RbSr3Cu11CoO16 in Cm by HSE06 => unit cell volume 907.5 Å³, number of atoms in the cell 64
B₂BaSe₄ in Cc by r2SCAN+rVV10 => unit cell volume 675.1 Å³, number of formula units Z 4
O₆Ru₂S in P1̄ by r2SCAN+rVV10 => unit cell volume 920.9 Å³, number of atoms in the cell 72, volume per atom 12.79 Å³
MoO₄Tl₂ in C2 by r²SCAN => unit cell volume (Z = 4) 546.3 Å³